Simulation summary

| Crystal | Symmetry | Functional | Remark | Result |
|---|---|---|---|---|
| AlB5N3As3 | Cm | PET-OMAD-S (machine-learned potential) | - | conventional cell volume 249.6 Å³; number of formula units Z 2; volume per atom 10.40 Å³ |
| FrNdPo₂ | P6₃/mmc | r²SCAN+rVV10 | - | conventional cell volume 355.1 Å³; number of atoms in the cell 8 |
| Cs₄Bi₂O₅ | Cmcm | r²SCAN+rVV10 | - | conventional cell volume (44 atoms) 1164 Å³ |
| Cu3Au-type MnZn₃ | - | TPSS | not the ground state | conventional cell volume (4 atoms) 52.72 Å³ |